Computed values

DFT (r2SCAN) gives the barium magnesium rhodium oxide Ba₃MgRh₂O₉ [#194] a ratio of bulk to shear moduli (K/G) of 2.11, a longitudinal acoustic velocity of 5.45 km s⁻¹, a shear sound velocity of 2.94 km s⁻¹, an average sound velocity of 3.28 km s⁻¹, a ΘD of 409 K and a minimum phonon thermal conductivity of 1.1 W/m-K.
r²SCAN+rVV10 with HSE06 band edges gives Se-site N in ordered GeTe₀.₅Se₀.₅ [#160] a (0/1-) level relative to the valence band maximum of 0.01 eV and a (0/1-) level's depth below the conduction band minimum of 0.44 eV.
r²SCAN+rVV10 gives GeAsTe3 [P-31m] a conduction-band effective mass of 0.13 m_0.
DFT (r2SCAN) gives double perovskite Ba₂LuOsO₆ a mean atoms-in-molecules (AIM) charge on Ba of 1.58 e, a mean atoms-in-molecules (AIM) charge on Lu of 2.17 e, a mean atoms-in-molecules (AIM) charge on Os of 2.34 e and a mean atoms-in-molecules (AIM) charge on O of -1.28 e.
HISS predicts that SrCdOTe [#186] has a bulk modulus B of 48 GPa.
r²SCAN+rVV10 gives the cesium rhodium chloride Cs₃RhCl₆ [#12] a principal EFG component Vzz at the Rh site of 0.75 ×10²¹ V/m² and an asymmetry parameter of the electric field gradient at Rh of 0.15.
DFT (r2SCAN) gives intermetallic Zr₃NbMn₈ [#8] a single-crystal elastic constant C44 of 83.2 GPa, a single-crystal elastic constant C55 of 72.1 GPa, a single-crystal elastic constant C66 of 79.9 GPa, a single-crystal elastic constant C15 of 6.1 GPa, a single-crystal elastic constant C25 of -4.3 GPa and a single-crystal elastic constant C35 of 8.1 GPa.
DFT (r2SCAN) gives intermetallic ScCoRuSn [#216] a shortest Co–Sn distance of 2.72 Å, a shortest Sc–Co distance of 2.72 Å and a shortest Sc–Ru distance of 2.72 Å.
TM gives Ta [#227] a density of states within about 0.2 eV of the Fermi energy of 1.086 states/eV per atom.
r²SCAN+rVV10 predicts that AgMg2GaSe4 [I-42m] has a one-dimensional r.m.s. amplitude of vibration of silver atoms at 0 K of 0.055 Å, a one-dimensional r.m.s. amplitude of vibration of magnesium atoms at 0 K of 0.061 Å, a one-dimensional r.m.s. amplitude of vibration of gallium atoms at 0 K of 0.045 Å and a one-dimensional r.m.s. amplitude of vibration of selenium atoms at 0 K of 0.046 Å.
r²SCAN+rVV10 predicts that Bi3Sb2Te2 [C2/m] has a formation energy from the elements of -0.04 eV/atom.
DFT (r2SCAN) predicts that the barium gadolinium cobalt oxide BaGdCo₂O₅ [#123] has a volume per atom of 12.7 A^3/atom.